{"formula": "Al3As2Sb", "sg": "I-4m2", "xc": "PET-OMat-S+D3(BJ) (machine-learned potential)", "volume of the unit cell (Z = 2) [Å³]": 297.5}
{"formula": "Cu2LiGe", "sg": "Fm-3m, No. 225", "xc": "r2SCAN", "unit cell volume (16 atoms) [Å³]": 199.9}
{"formula": "AlInAsSb", "sg": "P3m1, No. 156", "xc": "PBE+rVV10L", "unit cell volume [Å³]": 117.8, "number of formula units Z": 1}
{"formula": "AgRhMo2", "sg": "Pmmm, No. 47", "xc": "PET-OMat-S (machine-learned potential)", "volume of the unit cell (Z = 1) [Å³]": 62.29, "volume per atom [Å³]": 15.57}